compound  space group  system  method  remark  formation energy from the elements [eV/atom]  experimental value
Cr1 F4 Pb1  I4/mcm, no. 140  -  r2SCAN+U  -  -2.65  -
Cd3 Hg1 Te4  I-42m, no. 121  -  MS1  -  -0.40  -
Re4 S5 Se3  Cm, no. 8  -  rVV10  -  -0.32  -
Ge1 Ir4 Sc2 Sn1  P4/mmm, no. 123  1:1 superlattice  hybrid DFT (HSE06)  doubtful: it includes the strain energy of another functional's geometry  -0.87  -
MgMoF8  P-1  -  r2SCAN+rVV10  -  -3.02  -
Fe3 Ta4  P6/mmm, no. 191  -  MACE-MPA-0 (machine-learned potential)  -  -0.15  -
Os3 P3 Se1 Te2  P2_1/c, no. 14  -  r2SCAN+rVV10  -  -0.45  -
S2 Sn1  P6_3/mmc, no. 194  -  r2SCAN+rVV10  -  -0.49  S2 Sn1 (P-3m1): formation enthalpy -153.6 kJ/mol (298 K)